r²SCAN+rVV10 gives orthorhombic GeHfS3 (Pnma) a static dielectric constant κ of 16.
HSE06+SOC gives Ag3SbO4 (P4122) an undoped conductivity σ divided by scattering time τ at 600 K of 0.00030 ×10¹⁸ per Ω m s and an undoped conductivity σ divided by scattering time τ at 900 K of 0.016 ×10¹⁸ per Ω m s.
DFT-r2SCAN predicts that trigonal Cu2ScSi2Y (P-3m1) has a Fermi-level DOS projected onto Y 4d orbitals (per eV per Y atom) of 0.61, a Fermi-level DOS projected onto Sc 3d orbitals (per eV per Sc atom) of 0.68, a Fermi-level DOS projected onto Cu 3d orbitals (per eV per Cu atom) of 0.094 and a Fermi-level DOS projected onto Si 3p orbitals (per eV per Si atom) of 0.17.
DFT-r2SCAN predicts that cristobalite-like germanium diselenide (I-42d) has a Frohlich mass (hole) of 0.53 m_e and an electron Fröhlich mass of 0.72 m_e.
DFT-r2SCAN gives triclinic Au5Ga2Sb2 (P-1) an Au–Ga nearest-neighbor distance of 2.62 Å and an Au–Sb nearest-neighbor distance of 2.85 Å.
DFT-r2SCAN predicts that ζ-Cu10Sb3 has an elastic stiffness C11 of 142 GPa, an elastic stiffness C12 of 86.6 GPa, an elastic stiffness C13 of 103 GPa, an elastic stiffness C33 of 184 GPa and an elastic stiffness C44 of 51.7 GPa.
DFT-r2SCAN gives rhombohedral B6Ba7O18Zr (R-3) an elastic stiffness C15 of 1.5 GPa.
DFT-r2SCAN predicts that tetragonal NiRh2Ta (P4/mmm) has a g(EF) of 0.38 per eV per atom.
r²SCAN+rVV10 predicts that orthorhombic SSb2Te2 (Pnma) (remark: has imaginary modes) has a minimum phonon frequency (negative if imaginary) of -25 cm^-1, an upper limit of the phonon spectrum of 331 cm^-1 and a frequency of the uppermost LO branch as q → 0 of 331 cm^-1.
DFT-r2SCAN gives Na2ZnSi3O8 (P21) a dimensionless Fröhlich coupling strength for electrons of 2.97, an electron polaron binding energy of 170 meV, an electron polaron mass of 0.89 m_e, a hole Fröhlich coupling constant of 10.7 and an average ħω_LO of 55 meV.
TASK gives rhombohedral C4F6 (R-3m) (remark: doubtful) an effective mass of electrons of 8.57 m_e.
r²SCAN+rVV10 gives monoclinic AgCaSbTe3 (P2_1/m) a shear modulus of elasticity of 16.1 GPa, a modulus of elasticity of 42.4 GPa, a transverse contraction ratio of 0.31, a ρ of 6.05 g/cm3, a bulk modulus of 36.6 GPa and an elastic anisotropy index Aᵁ of 1.5.
r²SCAN+rVV10 gives Rb2HfBr5F (I4mm) an effective mass of electrons of 1.50 m_e.
DFT-r2SCAN gives tetragonal AgLaOSb (P4/nmm) a reflectivity at 450 nm of 31 %, a reflectivity at 550 nm of 18 %, a reflectivity at 633 nm of 12 % and a reflectivity at 650 nm of 22 %.
r²SCAN+U predicts that triclinic Ca2Mn2O7 (P-1) has an effective mass of holes normal to the (010) plane of 8.3 m_e.
DFT-r2SCAN gives tetragonal AgGaMg2Se4 (I-42m) (+2.25% shear strain between [100] and [001]) an E_strain of 0.997 meV/atom and a shear stress of 0.557 GPa.
DFT-r2SCAN predicts that hexagonal SnZr5 (P-62m) has an ε″ (interband, 3 eV) of 15 and an ε″ (interband, 5 eV) of 9.8.
DFT-r2SCAN predicts that monoclinic Ba2Fe2LiN3 (C2/c) (at 600 K) has an a-axis κph within one 100 nm crystallite of 1.6 W/m-K, a grain-interior phonon thermal conductivity parallel to b at 100 nm grain size of 1.3 W/m-K and an intragrain lattice thermal conductivity along c for a grain size of 100 nm of 1.4 W/m-K.
DFT-HSE06 predicts that orthorhombic CoO6TeW (P2_12_12) has a computed minimum direct band gap of 4.25 eV and a computed band-gap energy (incl. SOC) of 4.03 eV.
r²SCAN+U shifted to the HSE06 gap predicts that triclinic CoMnO7P2 (P1) has a 589 nm refractive index along an indicatrix axis inclined at 22° to a of 1.70, a RI at 589 nm (32° from the c axis) of 1.72 and a n (λ = 589 nm, E at 22° to b) of 1.73.
r²SCAN+rVV10 gives orthorhombic As4In2Sr3 (Pnnm) a shear modulus of elasticity of 28.8 GPa, a modulus of elasticity of 71.3 GPa, a transverse contraction ratio of 0.24, a ρ of 5.12 g/cm3, a bulk modulus of 42.6 GPa and an elastic anisotropy index Aᵁ of 0.72.
DFT-r2SCAN gives orthorhombic Ge2LiNd (Pnma) a Fermi-level DOS projected onto Nd 5d orbitals (per eV per Nd atom) of 0.63, a Fermi-level DOS projected onto Ge 4s orbitals (per eV per Ge atom) of 0.019 and a Fermi-level DOS projected onto Ge 4p orbitals (per eV per Ge atom) of 0.19.
DFT-PBEsol predicts that orthorhombic CuNi3 (Pmmm) has an electron-phonon coupling strength in the minority spin channel of 0.26 and a minority-spin transport electron-phonon coupling constant of 0.32.
r²SCAN and r²SCAN+rVV10 predicts that minyulite (KAl2(PO4)2F·4H2O) has a n (E ∥ a) of 1.541, a refractive index nb (E ∥ b) of 1.545 and an index of refraction for c-polarized light of 1.533. As measured, KAl2(PO4)2F·4H2O (Pba2) has a refractive index of 1.533 (orthorhombic, at 589 nm, greatest principal value) and a refractive index of 1.528 (orthorhombic, at 589 nm, least principal value).